Compound  Symmetry  Theory  Result
Tl2HfMo3O12  R32  r2SCAN+U  unit-cell volume (hexagonal axes) 855.9 Å³; number of formula units Z 3
tetragonal BiPO4  I41/amd  r²SCAN  unit-cell volume (Z = 4) 313.9 Å³; volume per atom 13.08 Å³
orthorhombic ZrMoRu2P2  Pmn21  PBEsol  unit-cell volume (12 atoms) 168.5 Å³
monoclinic AlIn2Ga3P6  Cm  GFN1-xTB (tight binding)  unit-cell volume (Z = 2) 577.1 Å³
TiVPd2Si2  Pmn21  r²SCAN  unit-cell volume (Z = 2) 173.0 Å³
monoclinic PbMg12Zn11Se24  Pm  HSEsol  unit-cell volume 1182 Å³; number of formula units Z 1
trigonal Ni4Cu5Sn3  P3m1  MACE-MPA-0 (machine-learned potential)  unit-cell volume (Z = 1) 164.2 Å³; volume per atom 13.68 Å³
trigonal CrMo2O8  P-3m1  r2SCAN+rVV10  unit-cell volume 155.4 Å³; number of atoms in the cell 11
rhombohedral BiBO3  R3m  r2SCAN+rVV10  unit-cell volume (hexagonal axes) 179.2 Å³; number of atoms in the cell 15
monoclinic Na3Lu(PO4)2  C2/m  r2SCAN0  unit-cell volume (28 atoms) 338.0 Å³
orthorhombic Cs2Cd3Te4  Ibam  revTPSS  unit-cell volume 1397 Å³; number of atoms in the cell 36
In3GaAl4Sb3As5  Pm  MACE-MPA-0 (machine-learned potential)  unit-cell volume 447.0 Å³; number of atoms in the cell 16; volume per atom 27.94 Å³